Crystal, Symmetry, Theory, Result, measured
Au₆GaSn₂, "C2/m, monoclinic", r²SCAN, energy above hull 32 meV/atom; cohesive energy 3.40 eV/atom; states at Fermi level 0.29 per eV per atom; unenhanced Sommerfeld coefficient 6.03 mJ/(mol K²); density 12.87 g/cm³; formation energy with spin-orbit coupling -0.081 eV/atom, -
Co₂NiV, "P4/mmm, tetragonal", r²SCAN, energy above hull 21 meV/atom; cohesive energy 4.80 eV/atom; states at Fermi level 0.37 per eV per atom; unenhanced Sommerfeld coefficient 3.52 mJ/(mol K²); density 8.68 g/cm³, -
EuZn₁₁, "I4₁/amd, tetragonal", r²SCAN, energy above hull 0.0 meV/atom; cohesive energy 1.77 eV/atom; states at Fermi level 0.20 per eV per atom; unenhanced Sommerfeld coefficient 5.6 mJ/(mol K²); density 7.73 g/cm³, -
AgAl₈Y₂, "P4/mmm, tetragonal", r²SCAN, energy above hull 72 meV/atom; cohesive energy 3.91 eV/atom; states at Fermi level 0.34 per eV per atom; unenhanced Sommerfeld coefficient 8.8 mJ/(mol K²); density 3.98 g/cm³, -
B₂Nb₃, "P4/mbm, tetragonal", r²SCAN, energy above hull 0.0 meV/atom; cohesive energy 7.05 eV/atom; states at Fermi level 0.27 per eV per atom; unenhanced Sommerfeld coefficient 3.15 mJ/(mol K²); density 7.86 g/cm³, density 8 g/cm³ (X-ray)
InSc₆Zn, "P4/mmm, tetragonal", r²SCAN, energy above hull 69 meV/atom; cohesive energy 3.74 eV/atom; states at Fermi level 0.83 per eV per atom; unenhanced Sommerfeld coefficient 15.68 mJ/(mol K²); density 4.21 g/cm³, -
Ge₂Hf₂Pt, "C2/m, monoclinic", r²SCAN, energy above hull 114 meV/atom; cohesive energy 6.04 eV/atom; states at Fermi level 0.29 per eV per atom; unenhanced Sommerfeld coefficient 3.40 mJ/(mol K²); density 13.09 g/cm³; formation energy with spin-orbit coupling -0.800 eV/atom, -
Ir₂Ni₃, "R3̄m, rhombohedral", r²SCAN, energy above hull 58 meV/atom; cohesive energy 5.60 eV/atom; states at Fermi level 1.04 per eV per atom; unenhanced Sommerfeld coefficient 12.20 mJ/(mol K²); density 14.98 g/cm³; formation energy with spin-orbit coupling 0.030 eV/atom, -
Au₅InPd₆, "Cmmm, orthorhombic", r²SCAN, energy above hull 1 meV/atom; cohesive energy 3.92 eV/atom; states at Fermi level 0.28 per eV per atom; unenhanced Sommerfeld coefficient 7.9 mJ/(mol K²); density 14.7 g/cm³; formation energy with spin-orbit coupling -0.248 eV/atom, -
AgAl₂Au₂, "P1̄, triclinic", r²SCAN, energy above hull 84 meV/atom; cohesive energy 3.63 eV/atom; states at Fermi level 0.22 per eV per atom; unenhanced Sommerfeld coefficient 2.55 mJ/(mol K²); density 10.92 g/cm³; formation energy with spin-orbit coupling -0.265 eV/atom, -
K₂Se₄SnZr, "P2/m, monoclinic", r²SCAN+rVV10, energy above hull 1 meV/atom; cohesive energy 4.07 eV/atom; states at Fermi level 0.03 per eV per atom; unenhanced Sommerfeld coefficient 0.64 mJ/(mol K²); density 4.51 g/cm³; formation energy with spin-orbit coupling -1.308 eV/atom, -
SrNi2Ga3, Cmcm, r²SCAN, energy above hull 0.0 meV/atom; cohesive energy 3.78 eV/atom; states at Fermi level 0.49 per eV per atom; unenhanced Sommerfeld coefficient 6.90 mJ/(mol K²); density 6.77 g/cm³, -
Ag₂AuMg₃Sc₂, "P4̄m2, tetragonal", r²SCAN, energy above hull 42 meV/atom; cohesive energy 3.14 eV/atom; states at Fermi level 0.52 per eV per atom; unenhanced Sommerfeld coefficient 9.84 mJ/(mol K²); density 6.16 g/cm³; formation energy with spin-orbit coupling -0.353 eV/atom, -
Cu₂PtSc₅, "I4/mcm, tetragonal", r²SCAN, energy above hull 42 meV/atom; cohesive energy 4.70 eV/atom; states at Fermi level 1.05 per eV per atom; unenhanced Sommerfeld coefficient 19.84 mJ/(mol K²); density 5.85 g/cm³; formation energy with spin-orbit coupling -0.497 eV/atom, -
CoPRu, "P4/nmm, tetragonal", r²SCAN, energy above hull 34 meV/atom; cohesive energy 5.26 eV/atom; states at Fermi level 0.29 per eV per atom; unenhanced Sommerfeld coefficient 2.04 mJ/(mol K²); density 8.93 g/cm³, -
Al₈ScV₄, "I4/mmm, tetragonal", r²SCAN, energy above hull 62 meV/atom; cohesive energy 4.29 eV/atom; states at Fermi level 0.24 per eV per atom; unenhanced Sommerfeld coefficient 7.4 mJ/(mol K²); density 3.60 g/cm³, -
BNi₃Zn, "Pmma, orthorhombic", r²SCAN, energy above hull 81 meV/atom; cohesive energy 4.52 eV/atom; states at Fermi level 0.40 per eV per atom; unenhanced Sommerfeld coefficient 4.75 mJ/(mol K²); density 8.46 g/cm³, -
Ba₃I₂Pb, "C2/c, monoclinic", r²SCAN+rVV10, energy above hull 0.0 meV/atom; cohesive energy 3.55 eV/atom; states at Fermi level 0.06 per eV per atom; unenhanced Sommerfeld coefficient 0.90 mJ/(mol K²); density 5.34 g/cm³; formation energy with spin-orbit coupling -1.443 eV/atom, -
C₃OSe₄Y₈, "R3̄m, rhombohedral", r²SCAN, energy above hull 23 meV/atom; cohesive energy 6.00 eV/atom; states at Fermi level 0.25 per eV per atom; unenhanced Sommerfeld coefficient 9.6 mJ/(mol K²); density 5.68 g/cm³, -
Ge₂IrRuY₂, "Pmc2₁, orthorhombic", r²SCAN, energy above hull 15 meV/atom; cohesive energy 5.80 eV/atom; states at Fermi level 0.44 per eV per atom; unenhanced Sommerfeld coefficient 6.18 mJ/(mol K²); density 9.14 g/cm³; formation energy with spin-orbit coupling -0.895 eV/atom, -
Al₃Au₂Ba, "Cmcm, orthorhombic", r²SCAN, energy above hull 86 meV/atom; cohesive energy 3.80 eV/atom; states at Fermi level 0.21 per eV per atom; unenhanced Sommerfeld coefficient 3.00 mJ/(mol K²); density 7.89 g/cm³; formation energy with spin-orbit coupling -0.547 eV/atom, -
RuTa₅, "P4/mmm, tetragonal", r²SCAN, energy above hull 20 meV/atom; cohesive energy 7.89 eV/atom; states at Fermi level 0.72 per eV per atom; unenhanced Sommerfeld coefficient 10.14 mJ/(mol K²); density 16.19 g/cm³; formation energy with spin-orbit coupling -0.216 eV/atom, -
CaPtGe2, Immm, r²SCAN, energy above hull 0.0 meV/atom; cohesive energy 4.67 eV/atom; states at Fermi level 0.29 per eV per atom; unenhanced Sommerfeld coefficient 2.76 mJ/(mol K²); density 8.02 g/cm³; formation energy with spin-orbit coupling -0.780 eV/atom, -
NSbZr₃, "Cmcm, orthorhombic", r²SCAN, energy above hull 5 meV/atom; cohesive energy 6.10 eV/atom; states at Fermi level 0.40 per eV per atom; unenhanced Sommerfeld coefficient 4.70 mJ/(mol K²); density 7.46 g/cm³; formation energy with spin-orbit coupling -1.224 eV/atom, -